Computed values

r2SCAN+rVV10 run on SnHgSeTe (P63mc) finished: cell volume V (Z = 2) = 263.2 Å³
optB88-vdW run on Na2O (disodium oxide) (Pn-3m, no. 224) finished: cell volume V (Z = 2) = 127.1 Å³
DFT-PBEsol run on AgZn4Al2 (C2/m, no. 12) finished: cell volume V (14 atoms) = 219.5 Å³
DFT (r2SCAN) run on Tl3VO4 (Pmn21) finished: cell volume V (Z = 2) = 314.9 Å³, volume per atom = 19.68 Å³
PET-OMat-S (machine-learned potential) run on RuNiGe2 (P2_1, no. 4) finished: cell volume V = 110.1 Å³, number of formula units Z = 2
DFT (r2SCAN) run on β-yttrium pyrosilicate (C2/m, no. 12) finished: cell volume V = 287.0 Å³, number of atoms in the cell = 22
BEEF-vdW run on Ca2SrTi2O7 (I4/mmm, no. 139) finished: cell volume V (Z = 2) = 304.4 Å³
PET-OMat-S (machine-learned potential) run on FePtNi6 (Pmm2) finished: cell volume V (8 atoms) = 92.74 Å³